Calculated properties

Compound & Symmetry & Theory & ρ [g cm⁻³] & Energy relative to competing phases [meV per atom] & Cohesive energy Ec [eV/atom] \\
\hline
Ti₂MgGe₂O₉ & C2/c & r2SCAN & 4.91 & 63 & 5.74 \\